| formula | functional | remark | result |
|---|---|---|---|
| Rb2PtS2(011) [Immm] covered by AlGaN2(010) [Pmc2_1] [wurtzite (10-10)] | r2SCAN+rVV10 | - | work of separation 0.56 J/m2; shortest film–substrate distance 2.49 angstrom; dipole-induced potential shift at the interface 1.91 eV |
| LiRhO2(0001) [R-3m] covered by SrO(100) [Fm-3m] | r2SCAN+rVV10 | - | work of separation 1.45 J/m2; shortest film–substrate distance 1.74 angstrom; dipole-induced potential shift at the interface 0.738 eV |
| I41/amd TiO2(112) on Ia-3 Ho2O3(100) | r2SCAN+rVV10 | - | work of separation 1.54 J/m2; shortest film–substrate distance 1.77 angstrom; dipole-induced potential shift at the interface 0.64 eV |
| CuInS2(101) [I-42d] covered by KLaTe2(10-14) [R-3m] | r2SCAN+rVV10 | - | work of separation 0.679 J/m2; shortest film–substrate distance 2.76 angstrom; dipole-induced potential shift at the interface -1.46 eV |
| film of Sn(100) on S-terminated 211 MAX-type Ti2SC(0001) | r2SCAN+rVV10 | - | work of separation 1.05 J/m2; Wad (capped at 2γ_metal) 1.05 J/m2; contact angle 39.1 °; metal–substrate distance 2.64 angstrom |
| TlSbTe2(10-14) [R-3m] covered by Rb2O(110) [Fm-3m] | r2SCAN+rVV10 | - | work of separation 0.745 J/m2; shortest film–substrate distance 2.00 angstrom; dipole-induced potential shift at the interface -2.79 eV |
| NiS(11-20) [R3m] covered by PtSi(100) [Pnma] | r2SCAN+rVV10 | - | work of separation 1.74 J/m2; shortest film–substrate distance 2.14 angstrom |
| Ba2NF(10-14) [R-3m] covered by Si(100) [Fd-3m] | r2SCAN+rVV10 | - | work of separation 2.82 J/m2; shortest film–substrate distance 1.71 angstrom; dipole-induced potential shift at the interface 3.34 eV |
| P63/mmc Ti2AlN(0001) on R-3m B6O(10-11) | r2SCAN+rVV10 | this method failed a lab check: work of separation | work of separation 5.33 J/m2 |
| Zr5Si3(10-11) [P6_3/mcm] covered by Na(110) [Im-3m] | r2SCAN+rVV10 | - | work of separation 1.17 J/m2; shortest film–substrate distance 2.90 angstrom; work function difference (film minus the substrate) -0.438 eV |
| LaRh2(111) [Fd-3m] covered by LaH2(111) [Fm-3m] | r2SCAN+rVV10 | - | work of separation 1.94 J/m2; shortest film–substrate distance 1.69 angstrom; work function difference (film minus the substrate) -0.544 eV |
| Fm-3m Al(110) on I4/mmm La2BiO2(103) | r2SCAN+rVV10 | - | work of separation 1.26 J/m2; shortest film–substrate distance 1.81 angstrom; work function difference (film minus the substrate) 0.711 eV |
| P213 PdGa(110) on Pm-3m ScRh3(110) | r2SCAN+rVV10 | - | work of separation 4.31 J/m2; shortest film–substrate distance 2.47 angstrom; work function difference (film minus the substrate) -0.12 eV |
| Cu(100) [Fm-3m] covered by TiAlN2(001) [P4/mmm] [rock salt (100)], fit 3 | r2SCAN+rVV10 | - | work of separation 2.28 J/m2; shortest film–substrate distance 2.45 angstrom; work function difference (film minus the substrate) -2.92 eV |
| LaSeF(10-10) [P6_3/mmc] covered by ZrO2(001) [P4_2/nmc] | r2SCAN+rVV10 | - | work of separation 1.09 J/m2; shortest film–substrate distance 2.02 angstrom; dipole-induced potential shift at the interface 0.585 eV |
| Mg4Ta2O9(0001) [P-3c1] covered by NiCl2(0001) [R-3m] | r2SCAN+rVV10 | - | work of separation 0.34 J/m2; shortest film–substrate distance 2.75 angstrom; dipole-induced potential shift at the interface -0.24 eV |